DFT results

- Ca2ZrSnO6 (R3): r2SCAN meta-GGA Pugh's ductility index (B/G) 1.97, longitudinal sound velocity 7.36 km s⁻¹, vt 4.05 km s⁻¹, Debye sound velocity vD 4.52 km s⁻¹, Debye temperature θD 573 K, theoretical minimum κL 1.6 W/mK
- alpha-Li₅AlO₄: r2SCAN meta-GGA Pugh's ductility index (B/G) 1.49, longitudinal sound velocity 8.57 km s⁻¹, vt 5.10 km s⁻¹, Debye sound velocity vD 5.64 km s⁻¹, Debye temperature θD 804 K, theoretical minimum κL 2.4 W/mK
- NbPd₅Al (P4/mmm, No. 123): r2SCAN meta-GGA (remark: metallic, and in good metals electrons carry most of the heat) Pugh's ductility index (B/G) 2.40, longitudinal sound velocity 5.27 km s⁻¹, vt 2.73 km s⁻¹, Debye sound velocity vD 3.05 km s⁻¹, Debye temperature θD 364 K, theoretical minimum κL 0.96 W/mK
- Ba₃InAlGe₂ (Imm2, No. 44): r2SCAN meta-GGA (remark: metallic, and in good metals electrons carry most of the heat) Pugh's ductility index (B/G) 1.61, longitudinal sound velocity 3.61 km s⁻¹, vt 2.10 km s⁻¹, Debye sound velocity vD 2.33 km s⁻¹, Debye temperature θD 216 K, theoretical minimum κL 0.42 W/mK
- Mo₂RhPt₆ (C2/m, No. 12): r2SCAN meta-GGA (remark: metallic, and in good metals electrons carry most of the heat) Pugh's ductility index (B/G) 2.32, longitudinal sound velocity 5.00 km s⁻¹, vt 2.61 km s⁻¹, Debye sound velocity vD 2.92 km s⁻¹, Debye temperature θD 353 K, theoretical minimum κL 0.93 W/mK
- Y₂Pd₅Au (I4/mmm, No. 139): r2SCAN meta-GGA (remark: metallic, and in good metals electrons carry most of the heat) Pugh's ductility index (B/G) 2.16, longitudinal sound velocity 4.55 km s⁻¹, vt 2.43 km s⁻¹, Debye sound velocity vD 2.72 km s⁻¹, Debye temperature θD 312 K, theoretical minimum κL 0.78 W/mK
- PtAuBi₂ (P3̄m1, No. 164): r2SCAN+rVV10 (remark: metallic, and in good metals electrons carry most of the heat) Pugh's ductility index (B/G) 4.58, longitudinal sound velocity 3.04 km s⁻¹, vt 1.25 km s⁻¹, Debye sound velocity vD 1.41 km s⁻¹, Debye temperature θD 146 K, theoretical minimum κL 0.37 W/mK
- Bi₆MgO₄(PO₄)₄ (P1̄, No. 2): r2SCAN meta-GGA Pugh's ductility index (B/G) 1.85, longitudinal sound velocity 4.17 km s⁻¹, vt 2.34 km s⁻¹, Debye sound velocity vD 2.60 km s⁻¹, Debye temperature θD 327 K, theoretical minimum κL 0.88 W/mK
- CaSnI₄ (C2/m, No. 12): r2SCAN+rVV10 Pugh's ductility index (B/G) 1.88, longitudinal sound velocity 2.34 km s⁻¹, vt 1.30 km s⁻¹, Debye sound velocity vD 1.45 km s⁻¹, Debye temperature θD 126 K, theoretical minimum κL 0.23 W/mK
- KZn4P3 (R-3m): r2SCAN meta-GGA Pugh's ductility index (B/G) 1.57, longitudinal sound velocity 5.05 km s⁻¹, vt 2.96 km s⁻¹, Debye sound velocity vD 3.29 km s⁻¹, Debye temperature θD 361 K, theoretical minimum κL 0.83 W/mK
- CaY₄Mg₅ (P4/mmm, No. 123): r2SCAN meta-GGA (remark: metallic, and in good metals electrons carry most of the heat) Pugh's ductility index (B/G) 1.65, longitudinal sound velocity 4.88 km s⁻¹, vt 2.83 km s⁻¹, Debye sound velocity vD 3.14 km s⁻¹, Debye temperature θD 306 K, theoretical minimum κL 0.63 W/mK
- C₅H₁₀N₂O (Cc, No. 9): r2SCAN+rVV10 Pugh's ductility index (B/G) 2.72, longitudinal sound velocity 3.77 km s⁻¹, vt 1.87 km s⁻¹, Debye sound velocity vD 2.10 km s⁻¹, Debye temperature θD 306 K, theoretical minimum κL 1.0 W/mK
- YMnCoP₂ (I4̄m2, No. 119): r2SCAN meta-GGA (remark: metallic, and in good metals electrons carry most of the heat) Pugh's ductility index (B/G) 1.34, longitudinal sound velocity 6.92 km s⁻¹, vt 4.23 km s⁻¹, Debye sound velocity vD 4.67 km s⁻¹, Debye temperature θD 578 K, theoretical minimum κL 1.5 W/mK
- LaY₅Al₃ (P6̄2m, No. 189): r2SCAN meta-GGA (remark: metallic, and in good metals electrons carry most of the heat) Pugh's ductility index (B/G) 1.67, longitudinal sound velocity 4.62 km s⁻¹, vt 2.66 km s⁻¹, Debye sound velocity vD 2.96 km s⁻¹, Debye temperature θD 293 K, theoretical minimum κL 0.61 W/mK
- Ca3Ge2P4 (P21/c): r2SCAN meta-GGA Pugh's ductility index (B/G) 1.39, longitudinal sound velocity 5.99 km s⁻¹, vt 3.63 km s⁻¹, Debye sound velocity vD 4.01 km s⁻¹, Debye temperature θD 422 K, theoretical minimum κL 0.92 W/mK
- CaY₂SnO₆ (R3, No. 146): r2SCAN meta-GGA Pugh's ductility index (B/G) 2.18, longitudinal sound velocity 6.55 km s⁻¹, vt 3.50 km s⁻¹, Debye sound velocity vD 3.91 km s⁻¹, Debye temperature θD 484 K, theoretical minimum κL 1.3 W/mK